DFT results

Calculations on trigonal RbGaZrBr6 (No. 163) with HSE06 yield a computed energy band gap of 2.92 eV.
Calculations on monoclinic Sr3Au2Sn2Pb2 (No. 8) with PBEsol yield an atomic volume of 28.7 A^3/atom.
With r2SCAN, we obtain for tetragonal YFe4Al8 (No. 139) a F_vib including zero-point energy at 50 K of 46 meV per atom, a F_vib including zero-point energy at 100 K of 45 meV per atom, a F_vib including zero-point energy at 200 K of 34 meV per atom, a F_vib including zero-point energy at 298 K of 15 meV per atom, a F_vib including zero-point energy at 600 K of -87 meV per atom and a F_vib including zero-point energy at 1000 K of -279 meV per atom.
With r²SCAN+rVV10, we obtain for the SrZn2As2(10-11) [P-3m1]/CaSe(100) [Fm-3m] interface a separation work of 0.81 J m⁻², a smallest cross-interface atomic separation of 2.63 angstrom and an interface dipole (ID) of 0.41 eV.
With PET-OMAD-S+D3(BJ) (machine-learned potential), we obtain for zinc metagermanate ilmenite (sheared by +1.5% between the [1-100] and [0001] axes) a total energy per atom referenced to zero strain of 0.197 meV per atom and a shear stress of 0.439 GPa.
Calculations on amorphous Si69P17Ca14 oxide with r²SCAN+rVV10 (remark: a learned potential made the glass) yield a ρ of 2.45 g cm⁻³.
With r²SCAN+SOC, we obtain for triclinic Y2MoO4(SeO3)2 (No. 2) a spin-orbit-induced spin splitting in the valence band of 0.00 meV, a linear spin-splitting coefficient for holes of 0.00 eV Å, an energy separation of the spin-split conduction bands of 0.00 meV and a conduction band spin splitting parameter αc of 0.00 eV Å.
With r2SCAN, we obtain for triclinic Li3Cu2W4O16 (No. 1) a 3d orbital population per Cu atom (occupied states) of 9.1, a centroid of the occupied Cu 3d PDOS (E_VBM = 0) of -2.58 eV, a 5d orbital population per W atom (occupied states) of 3.1, a centroid of the occupied W 5d PDOS (E_VBM = 0) of -4.74 eV, a 2p orbital population per O atom (occupied states) of 4.9 and a centroid of the occupied O 2p PDOS (E_VBM = 0) of -3.10 eV.
Calculations on rhombohedral Mg2CoZn3 (No. 166) with PBEsol yield a single-crystal elastic constant C33 of 203.7 GPa, a single-crystal elastic constant C44 of 60.04 GPa, a Poisson's ratio from the Hill-averaged bulk and shear moduli of 0.248, a longitudinal wave velocity of the polycrystalline aggregate of 5.512 km/s, a vt (polycrystal) of 3.190 km/s and a Debye temperature from elastic wave velocities of 430.4 K.
With r²SCAN+rVV10, we obtain for Ag22In7Se71 glass (remark: a learned potential made the glass) a ρ of 5.715 g cm⁻³, an E of 26.631 GPa, an average number of nearest neighbors per atom of 3.530, an average distance between bonded atoms of 2.619 angstrom and a ΔE_form of -0.062 eV/atom.
With r2SCAN, we obtain for orthorhombic Ta8B11 (No. 44) a CIELAB lightness L* of 77, a CIE 1976 a* coordinate of 0.00, a CIELAB yellow-blue coordinate b* of 2 and a chroma C* of 2.
With r2SCAN, we obtain for trigonal W3O6(BO3)2 (No. 147) a magnetization M of 0.00 μB/atom.